DFT (r2SCAN) gives Pd9InSn2 (P-3m1) a unit cell volume (12 atoms) of 192.1 Å³ and a volume per atom of 16.00 Å³.

DFT (PBEsol) gives Ir<sub>2</sub>NiGa (P4/mmm, no. 123) a volume of the unit cell of 51.69 Å³ and a number of formula units Z of 1.